DFT results

Formula; Symmetry; Case; Theory; Result
Cr4ZnC2P (11-20) surface; P-6m2; 4.3 Å film; PBEsol; "electronic DOS in a window of about ±0.2 eV centered on the Fermi energy 0.779 states/eV per atom; spin polarization ratio near the Fermi energy -3.05 %; maximum local spin moment 0.925 μ_B"
ZrNbCN; P4/mmm; -; SCAN+rVV10; "electronic DOS in a window of about ±0.2 eV centered on the Fermi energy 0.356 states/eV per atom; ⟨vF⟩ 7.987 10⁵ m/s"